Within r2SCAN, Ta$_5$Sb$_4$ [I4/m, #87] is found to have an rms atomic displacement of tantalum per Cartesian direction at 298 K of 0.064 Å and an rms atomic displacement of antimony per Cartesian direction at 298 K of 0.068 Å.
stranskiite (CuZn$_2$As$_2$O$_8$) was studied in r2SCAN, where its rms atomic displacement of copper per Cartesian direction at 298 K equals 0.087 Å, its rms atomic displacement of zinc per Cartesian direction at 298 K equals 0.092 Å, its rms atomic displacement of arsenic per Cartesian direction at 298 K equals 0.076 Å and its rms atomic displacement of oxygen per Cartesian direction at 298 K equals 0.098 Å.
Within r2SCAN, TbPtSb [F-43m] is found to have an rms atomic displacement of terbium per Cartesian direction at 298 K of 0.071 Å, an rms atomic displacement of platinum per Cartesian direction at 298 K of 0.082 Å and an rms atomic displacement of antimony per Cartesian direction at 298 K of 0.071 Å.
Within r2SCAN, RbScS2 [R-3m] is found to have an rms atomic displacement of rubidium per Cartesian direction at 298 K of 0.119 Å, an rms atomic displacement of scandium per Cartesian direction at 298 K of 0.088 Å and an rms atomic displacement of sulfur per Cartesian direction at 298 K of 0.089 Å.
Within r2SCAN, alpha-silver antimony disulfide [C2/c, #15] is found to have an rms atomic displacement of silver per Cartesian direction at 298 K of 0.193 Å, an rms atomic displacement of antimony per Cartesian direction at 298 K of 0.137 Å and an rms atomic displacement of sulfur per Cartesian direction at 298 K of 0.141 Å.
K3VO(CO3)(O2)2 [Cm] was studied in r2SCAN, where its rms atomic displacement of potassium per Cartesian direction at 298 K equals 0.145 Å, its rms atomic displacement of vanadium per Cartesian direction at 298 K equals 0.110 Å, its rms atomic displacement of carbon per Cartesian direction at 298 K equals 0.116 Å and its rms atomic displacement of oxygen per Cartesian direction at 298 K equals 0.141 Å.
Within r2SCAN, Pt (platinum) is found to have an rms atomic displacement of platinum per Cartesian direction at 298 K of 0.075 Å.
Ca$_4$SrS$_5$ [C2/m, #12] was studied in r2SCAN, where its rms atomic displacement of strontium per Cartesian direction at 298 K equals 0.085 Å, its rms atomic displacement of calcium per Cartesian direction at 298 K equals 0.090 Å and its rms atomic displacement of sulfur per Cartesian direction at 298 K equals 0.087 Å.
YCrB$_2$O$_6$ [R$\bar{3}$, #148] was studied in r2SCAN+U, where its rms atomic displacement of yttrium per Cartesian direction at 298 K equals 0.071 Å, its rms atomic displacement of chromium per Cartesian direction at 298 K equals 0.057 Å, its rms atomic displacement of boron per Cartesian direction at 298 K equals 0.068 Å and its rms atomic displacement of oxygen per Cartesian direction at 298 K equals 0.078 Å.
MgV$_2$O$_{10}$P$_2$ [C2/m, #12] was studied in r2SCAN+U, where its rms atomic displacement of magnesium per Cartesian direction at 298 K equals 0.087 Å, its rms atomic displacement of vanadium per Cartesian direction at 298 K equals 0.069 Å, its rms atomic displacement of phosphorus per Cartesian direction at 298 K equals 0.065 Å and its rms atomic displacement of oxygen per Cartesian direction at 298 K equals 0.090 Å.
VAs [Cmcm] was studied in r2SCAN, where its rms atomic displacement of vanadium per Cartesian direction at 298 K equals 0.072 Å and its rms atomic displacement of arsenic per Cartesian direction at 298 K equals 0.067 Å.
Within r2SCAN+rVV10, Y$_2$Te$_3$ (yttrium sesquitelluride) [Fddd, #70] is found to have an rms atomic displacement of yttrium per Cartesian direction at 298 K of 0.103 Å and an rms atomic displacement of tellurium per Cartesian direction at 298 K of 0.104 Å.
Within r2SCAN, BiYO$_3$ [R3c, #161] is found to have an rms atomic displacement of yttrium per Cartesian direction at 298 K of 0.081 Å, an rms atomic displacement of bismuth per Cartesian direction at 298 K of 0.092 Å and an rms atomic displacement of oxygen per Cartesian direction at 298 K of 0.102 Å.